Computed values

| formula | space group | theory | remark | result |
|---|---|---|---|---|
| SbGaO2Se | P4mm | PBEsol | - | volume of the conventional unit cell 81.60 Å³; number of formula units Z 1; volume per atom 16.32 Å³ |
| CdAlSbTe | R3m | r2SCAN | - | volume of the conventional unit cell (hexagonal axes, 12 atoms) 396.7 Å³; volume per atom 33.06 Å³ |
| MoOs | P-6m2 | PBEsol | - | volume of the conventional unit cell 29.06 Å³; number of atoms in the cell 2 |
| monoclinic Cu₃Pd₈ | C2/m, no. 12 | r2SCAN | - | volume of the conventional unit cell 311.1 Å³; number of atoms in the cell 22 |
| tetragonal Ag₄Nb | I4/m, no. 87 | PET-OMat-S (machine-learned potential) | - | volume of the conventional unit cell 178.0 Å³; number of formula units Z 2 |
| tetragonal NbZrSb | I4/mmm, no. 139 | r2SCAN | - | volume of the conventional unit cell 254.4 Å³; number of atoms in the cell 12 |
| KMnCl3 | P4/mbm | PBEsol | not the ground state | volume of the conventional unit cell 239.1 Å³; number of formula units Z 2; volume per atom 23.91 Å³ |
| tetragonal PdMoHf₂ | P4/mmm, no. 123 | PET-MAD-S 1.6 (machine-learned potential) | - | volume of the conventional unit cell (Z = 1) 72.61 Å³; volume per atom 18.15 Å³ |